crystal & symmetry & functional & result \\
\hline
Cs3LiSi4 & Pnma & the study of doping limits (r2SCAN, against HSE06's band edges) & p-type doping limit above the valence-band top 0.39 eV; n-type doping limit below the conduction-band bottom 0.25 eV; lower doping limit 0.25 eV \\
LiCu$_4$Mg$_9$BeGa$_5$Te$_{20}$ & I$\bar{4}$ & the study of doping limits (r2SCAN+rVV10, against HSE06's band edges) & p-type doping limit above the valence-band top 0.62 eV; n-type doping limit below the conduction-band bottom 0.99 eV; lower doping limit 0.62 eV \\
AgZn$_2$InTe$_4$ & I$\bar{4}$ & the study of doping limits (r2SCAN, against HSE06's band edges) & p-type doping limit above the valence-band top 0.22 eV; n-type doping limit below the conduction-band bottom 0.17 eV \\